DFT results

r²SCAN+U run on La2MgO6Si in R-3 finished: cell volume (hexagonal axes, Z = 3) = 331.8 Å³
r2SCAN run on Ca4O9Ta2 in Pbcn finished: cell volume V (60 atoms) = 812.4 Å³
BEEF-vdW run on Ca2FeO3 in Immm (remark: not the ground state) finished: cell volume (12 atoms) = 155.4 Å³, volume per atom = 12.95 Å³
PBEsol run on SSeZn2 in P-4m2 finished: unit-cell volume = 83.14 Å³, number of formula units Z = 1
PBE+D3(BJ) run on Hf2S3Se4Sn2Te in Pm finished: cell volume = 301.2 Å³, number of formula units Z = 1
r²SCAN+rVV10 run on F2NTa in Pnma finished: unit cell volume = 204.8 Å³, number of atoms in the cell = 16
r2SCAN run on Hf3Ni4Si4 in Immm finished: unit cell volume (Z = 2) = 303.8 Å³
r²SCAN+U run on FeLi2O7P2 in C2/c finished: cell volume (48 atoms) = 610.1 Å³
r2SCAN run on perovskite barium zirconium trisulfide finished: cell volume V (20 atoms) = 495.4 Å³
r²SCAN+rVV10 run on Br6PbPmTl in P-31c finished: unit-cell volume (Z = 2) = 680.0 Å³
LDA run on Mo3Te in Fm-3m finished: cell volume V = 254.9 Å³, number of atoms in the cell = 16
vdW-DF-cx run on PtPd2Zn in Pmmm finished: cell volume V (4 atoms) = 57.75 Å³
HSE06 run on AgC2GeMo4 in P-6m2 finished: cell volume = 107.9 Å³, number of formula units Z = 1
LDA run on alpha-germanium(II) sulfide finished: cell volume (Z = 4) = 150.9 Å³, volume per atom = 18.87 Å³
r²SCAN+U run on SrMnGeO5 in Pbam finished: volume of the unit cell = 370.6 Å³, number of formula units Z = 4, volume per atom = 11.58 Å³
r2SCAN run on ordered Mg0.75Zn0.25Te0.25Se0.75 in Imma finished: unit-cell volume = 693.0 Å³, number of atoms in the cell = 32, volume per atom = 21.66 Å³
SevenNet-l3i5 (machine-learned potential) run on BaHf2O6Sn in P4/mmm finished: conventional cell volume = 145.3 Å³, number of formula units Z = 1, volume per atom = 14.53 Å³
rVV10 run on CaMgZn2Al in I-4m2 finished: volume of the unit cell = 210.7 Å³, number of atoms in the cell = 10, volume per atom = 21.07 Å³
r2SCAN run on Mg3MnN4Sc in Cm finished: conventional cell volume (Z = 2) = 223.2 Å³
LAK run on SrNbIr2Al in I-4m2 finished: volume of the unit cell = 206.0 Å³, number of formula units Z = 2
PET-MAD-S 1.6 (machine-learned potential) run on NScV2 in Cmmm finished: cell volume V = 104.9 Å³, number of atoms in the cell = 8, volume per atom = 13.11 Å³
r2SCAN run on CsLu7Se11 in Cmce finished: unit cell volume (Z = 8) = 4356 Å³, volume per atom = 28.66 Å³
r2SCAN run on GeMgO6Sc2 in R-3 finished: unit cell volume (hexagonal axes) = 318.3 Å³, number of atoms in the cell = 30, volume per atom = 10.61 Å³
rev-vdW-DF2 run on Sn2AsF in Pmn21 finished: volume of the unit cell = 203.0 Å³, number of formula units Z = 2, volume per atom = 25.37 Å³
PBEsol run on Ga2Nb3W3 in R32 finished: unit cell volume (hexagonal axes, 24 atoms) = 381.8 Å³
MACE-MPA-0 (machine-learned potential) run on BP in Fm-3m finished: volume of the conventional unit cell (8 atoms) = 82.05 Å³, volume per atom = 10.26 Å³
r²SCAN+rVV10 run on Hf2Ir3Mg in P4/mmm finished: volume of the conventional unit cell = 98.83 Å³, number of atoms in the cell = 6
r2SCAN run on Cl2F2KSb in P21/m finished: conventional cell volume (Z = 2) = 285.5 Å³
r2SCAN run on LiNOSi in Pmn21 finished: unit cell volume = 77.60 Å³, number of formula units Z = 2
WC run on Pb2SeTe in P3m1 finished: volume of the conventional unit cell = 153.8 Å³, number of formula units Z = 1, volume per atom = 38.46 Å³
PET-OMat-S (machine-learned potential) run on Fe2MnPt3 in P2/m finished: unit cell volume = 85.80 Å³, number of formula units Z = 1
PBEsol run on LuCoO3 perovskite in Pnma finished: volume of the conventional unit cell = 196.3 Å³, number of atoms in the cell = 20